Mg5SeS4 (I4/mmm), Se on S's site, site 4e at 0 0 0.1 / r2SCAN with HSE06 band edges / transition level above valence band (+1/0): 0.18 eV / transition level below conduction band (+1/0): 3.33 eV
monoclinic lanthanum dititanate, oxygen vacancy defect, 2a site at (0.4, 0.76, 0.06) / DD-RSH-CAM (remark: further charges may be stable) / transition level above valence band (+2/+1): 4.30 eV / transition level below conduction band (+2/+1): 1.44 eV / transition level above valence band (+1/0): 5.02 eV / transition level below conduction band (+1/0): 0.72 eV
SbSiTe₃ (R3̄), nitrogen on the tellurium site / r2SCAN+rVV10 with HSE06 band edges / transition level above valence band (0/-1): 0.01 eV / transition level below conduction band (0/-1): 0.91 eV
a-O-Ta (28.6 at.% Ta, balance O), platinum on the tantalum site, mean of the individual site values / HSE06 (remark: this method failed its lab check; a learned potential made the glass) / transition level above valence band (0/-1): 1.53 eV / transition level below conduction band (0/-1): 3.35 eV / transition level above valence band (-1/-2): 3.04 eV / transition level below conduction band (-1/-2): 1.84 eV / transition level above valence band (-2/-3): 2.81 eV / transition level below conduction band (-2/-3): 2.08 eV
zirconium tin selenide (Zr₃Sn₂Se₈) (C2/m), hydrogen at an interstitial site / HSE06 / transition level above valence band (+1/0): 0.90 eV / transition level below conduction band (+1/0): 0.00 eV
pseudowollastonite-type barium metagermanate, antimony on the germanium site, at (0.12, 0.46, 0.25), Wyckoff 8f / HSE06 / transition level above valence band (+1/0): 3.14 eV / transition level below conduction band (+1/0): 2.28 eV / transition level above valence band (0/-1): 3.47 eV / transition level below conduction band (0/-1): 1.94 eV
magnesium orthovanadate (Mg₃V₂O₈) (R3̄m), molybdenum on the vanadium site / DD-RSH-CAM / transition level above valence band (+1/0): 4.69 eV / transition level below conduction band (+1/0): 2.23 eV
baddeleyite-type hafnium(IV) oxide, sulfur–titanium complex (S_O–Ti_Hf) / HSE06 / transition level above valence band (+4/+2): 1.87 eV / transition level below conduction band (+4/+2): 3.81 eV / transition level above valence band (+2/0): 2.02 eV / transition level below conduction band (+2/0): 3.67 eV / transition level above valence band (0/-1): 3.82 eV / transition level below conduction band (0/-1): 1.87 eV
calcium dihydrogen pyrophosphate (CaH₂P₂O₇) (C2/c), native oxygen interstitial / DD-RSH-CAM / transition level above valence band (-1/-2): 5.07 eV / transition level below conduction band (-1/-2): 5.62 eV
a-O-Hf-Si-N (18.2 at.% Hf, 18.2 at.% Si and 18.2 at.% N, balance O), tin on the silicon site, mean of the individual site values / r2SCAN (remark: the same calculation in HSE06 failed its lab check in oxides; a learned potential made the glass) / transition level above valence band (+1/0): 0.18 eV / transition level above valence band (0/-1): 2.48 eV / transition level above valence band (-1/-2): 1.58 eV / transition level above valence band (0/-2): 2.03 eV
UBa₂Na₂O₂S₄ (P1̄), sulfur-on-oxygen antisite defect / HSE06 / transition level above valence band (+2/0): 0.59 eV / transition level below conduction band (+2/0): 1.97 eV
mercury lead phosphide (HgPbP₁₄) (Pnma), oxygen on the phosphorus site, Wyckoff position 8d at (0.14, 0.05, 0.14) / r2SCAN with HSE06 band edges / transition level above valence band (+1/-1): 1.48 eV / transition level below conduction band (+1/-1): 0.56 eV
hafnium zirconium sulfide (Hf₃ZrS₈) (R3̄m), niobium on the hafnium site / HSE06 / transition level above valence band (+1/0): 1.04 eV / transition level below conduction band (+1/0): 0.67 eV / transition level above valence band (0/-1): 1.55 eV / transition level below conduction band (0/-1): 0.15 eV
CsGaSe3 (P21/c), Sb on Se's site, site 4e at 0.05 0.68 0.86 / HSE06 (remark: further charges may be stable) / transition level above valence band (+1/-1): 0.97 eV / transition level below conduction band (+1/-1): 1.76 eV
fluorite calcium difluoride, lanthanum–oxygen complex (La_Ca–O_F) / PBE0 (remark: the host may rearrange around La_Ca–O_F(-2)) / transition level above valence band (0/-2): 9.67 eV
magnesium aluminum selenide (MgAl₂Se₄) (R3̄m), silicon on the aluminum site / HSE06 / transition level above valence band (+1/-1): 1.24 eV / transition level below conduction band (+1/-1): 0.84 eV
In₄CdP₄Se (R3m), phosphorus vacancy defect, 3a site at (0, 0, 0.05) / DD-RSH-CAM (remark: further charges may be stable) / transition level above valence band (+3/+1): 0.40 eV / transition level below conduction band (+3/+1): 0.94 eV / transition level above valence band (+1/-1): 1.27 eV / transition level below conduction band (+1/-1): 0.07 eV
Li2Pt(IO3)6 (P3), N on O's site, site 3d at 0.53 0.39 0.32 / r2SCAN with HSE06 band edges / transition level above valence band (0/-1): 2.23 eV / transition level below conduction band (0/-1): 1.31 eV
Hg₂As₃Br (C2/c), hydrogen at an interstitial site / DD-RSH-CAM (remark: further charges may be stable) / transition level above valence band (+1/-1): 1.38 eV / transition level below conduction band (+1/-1): 0.08 eV
hafnium zirconate (HfZrO₄) (Pc), tungsten–vacancy complex (W_Hf–v_Zr), ordered alloy / r2SCAN (remark: some electrons of W_Hf–v_Zr(-7) may be the host's own; W_Hf–v_Zr(-7) may not be converged; a level of W_Hf–v_Zr may be missing) / transition level above valence band (-4/-7): 4.55 eV
alpha-yttrium sulfofluoride, zirconium on the yttrium site / r2SCAN with HSE06 band edges (remark: further charges may be stable) / transition level above valence band (+1/0): 2.17 eV / transition level below conduction band (+1/0): 0.11 eV
magnesium cadmium oxide (MgCd₇O₈) (P3m1), lithium on the magnesium site / DD-RSH-CAM / transition level above valence band (+1/0): 0.91 eV / transition level below conduction band (+1/0): 1.30 eV / transition level above valence band (0/-1): 1.18 eV / transition level below conduction band (0/-1): 1.03 eV
aluminium orthovanadate (AlVO₄) (I4̄), nitrogen on the oxygen site / HSE06 / transition level above valence band (+1/0): 1.30 eV / transition level below conduction band (+1/0): 3.71 eV / transition level above valence band (0/-1): 2.92 eV / transition level below conduction band (0/-1): 2.10 eV
Ga7AlSb8 (F-43m), Sb on Al's site / HSE06 (remark: further charges may be stable) / transition level above valence band (+2/+1): 0.49 eV / transition level below conduction band (+2/+1): 0.44 eV / transition level above valence band (+1/0): 0.88 eV / transition level below conduction band (+1/0): 0.04 eV
NaBaP3O9 (P212121), N on O's site, site 4a at 0.08 0.4 0.78 / r2SCAN with HSE06 band edges / transition level above valence band (0/-1): 2.51 eV / transition level below conduction band (0/-1): 4.95 eV
zinc beryllium oxide (Zn₂BeO₃) (Imm2), native oxygen interstitial / HSE06 / transition level above valence band (+1/0): 0.32 eV / transition level below conduction band (+1/0): 3.25 eV / transition level above valence band (0/-1): 2.79 eV / transition level below conduction band (0/-1): 0.78 eV
rock-salt magnesium monoxide, gallium–vacancy complex (Ga_Mg–v_O) / r2SCAN / transition level above valence band (+3/+2): 1.27 eV / transition level above valence band (+2/+1): 1.92 eV / transition level above valence band (+1/0): 4.68 eV / transition level above valence band (0/-1): 5.16 eV
Ag2CdSnSe2S2 (Fmm2), In on Cd's site / DD-RSH-CAM / transition level above valence band (+1/0): 1.20 eV / transition level below conduction band (+1/0): 0.01 eV
monoclinic GeP (C2/m), O on P's site, site 4i at 0.34 0 0.32 / r2SCAN+rVV10 with HSE06 band edges (remark: further charges may be stable) / transition level above valence band (+1/-1): 0.28 eV / transition level below conduction band (+1/-1): 0.83 eV
Si2N2O (Cmc21), F on O's site next to interstitial H / PBE0 (remark: the host may rearrange around F_O–H_i(0)) / transition level above valence band (+2/0): 2.32 eV / transition level above valence band (0/-2): 5.62 eV
barium strontium fluoride (BaSr₂F₆) (I4/mmm), hydrogen at an interstitial site / r2SCAN with HSE06 band edges / transition level above valence band (+1/-1): 5.40 eV / transition level below conduction band (+1/-1): 3.27 eV
Y3O4Br (Cmcm), interstitial Y / r2SCAN with HSE06 band edges / transition level above valence band (+3/+2): 4.31 eV / transition level below conduction band (+3/+2): 1.46 eV / transition level above valence band (+2/+1): 4.54 eV / transition level below conduction band (+2/+1): 1.24 eV / transition level above valence band (+1/0): 5.49 eV / transition level below conduction band (+1/0): 0.28 eV